1. WS2/arsenene heterobilayer: r2SCAN+rVV10 with HSE06 band edges conduction band offset ΔEc (positive if lower in arsenene) -0.234 eV
2. GaSe on HfS2: r2SCAN+rVV10 with HSE06 band edges conduction band offset ΔEc (positive if lower in HfS2) 1.51 eV
3. PdS2/PtTe2 heterobilayer: r2SCAN+rVV10 with HSE06 band edges conduction band offset ΔEc (positive if lower in PtTe2) -0.0589 eV
4. HfSe2/Mo0.5W0.5Te2 heterobilayer: r2SCAN+rVV10 with HSE06 band edges conduction band offset ΔEc (positive if lower in Mo0.5W0.5Te2) -1.03 eV
5. PtSTe/Mo0.75W0.25Se2 heterobilayer: r2SCAN+rVV10 with HSE06 band edges conduction band offset ΔEc (positive if lower in Mo0.75W0.25Se2) -0.061 eV
6. MoSeS on PtTeS: r2SCAN+rVV10 with HSE06 band edges conduction band offset ΔEc (positive if lower in PtTeS) 0.841 eV
7. CaI2/MoSTe heterobilayer: r2SCAN+rVV10 with HSE06 band edges conduction band offset ΔEc (positive if lower in MoSTe) 0.804 eV
8. SnS2/WS2 heterobilayer: r2SCAN+rVV10 with HSE06 band edges conduction band offset ΔEc (positive if lower in WS2) -1.11 eV
9. ZrSeS/MoSe2 heterobilayer: r2SCAN+rVV10 with HSE06 band edges conduction band offset ΔEc (positive if lower in MoSe2) -1.02 eV
10. MoTe2/MoSSe heterobilayer: r2SCAN+rVV10 with HSE06 band edges conduction band offset ΔEc (positive if lower in MoSSe) -0.065 eV
11. MoSTe/Mo0.75W0.25Se2 heterobilayer: r2SCAN+rVV10 with HSE06 band edges conduction band offset ΔEc (positive if lower in Mo0.75W0.25Se2) 0.402 eV
12. MoSSe/Mo0.25W0.75Te2 heterobilayer: r2SCAN+rVV10 with HSE06 band edges conduction band offset ΔEc (positive if lower in Mo0.25W0.75Te2) -0.009 eV
13. WSe2/ZrNCl heterobilayer: r2SCAN+rVV10 with HSE06 band edges conduction band offset ΔEc (positive if lower in ZrNCl) 1.02 eV
14. BiOBr/MoTe2 heterobilayer: r2SCAN+rVV10 with HSE06 band edges conduction band offset ΔEc (positive if lower in MoTe2) -1.12 eV
15. PtSeTe on MoSeS: r2SCAN+rVV10 with HSE06 band edges conduction band offset ΔEc (positive if lower in MoSeS) 0.529 eV
16. Mg(OH)2 on PbI2: r2SCAN+rVV10 with HSE06 band edges conduction band offset ΔEc (positive if lower in PbI2) 3.27 eV
17. LaOI/PdSe2 heterobilayer: r2SCAN+rVV10 with HSE06 band edges conduction band offset ΔEc (positive if lower in PdSe2) 1.19 eV
18. WS2/ZrS2 heterobilayer: r2SCAN+rVV10 with HSE06 band edges conduction band offset ΔEc (positive if lower in ZrS2) 1.185 eV
19. Bi2Te3/ZrNCl heterobilayer: r2SCAN+rVV10 with HSE06 band edges conduction band offset ΔEc (positive if lower in ZrNCl) -0.463 eV
20. InSe/SnSe heterobilayer: r2SCAN+rVV10 with HSE06 band edges conduction band offset ΔEc (positive if lower in SnSe) -0.843 eV
21. SnO/GaSe heterobilayer: r2SCAN+rVV10 with HSE06 band edges conduction band offset ΔEc (positive if lower in GaSe) 1.21 eV
22. WSTe/GeBi2Te4 heterobilayer: r2SCAN+rVV10 with HSE06 band edges (remark: unreliable, as it has next to no gap) conduction band offset ΔEc (positive if lower in GeBi2Te4) 1.64 eV
23. SnS on GaS: r2SCAN+rVV10 with HSE06 band edges conduction band offset ΔEc (positive if lower in GaS) 0.566 eV
24. Cu2WS4/MoSTe heterobilayer: r2SCAN+rVV10 with HSE06 band edges conduction band offset ΔEc (positive if lower in MoSTe) -0.560 eV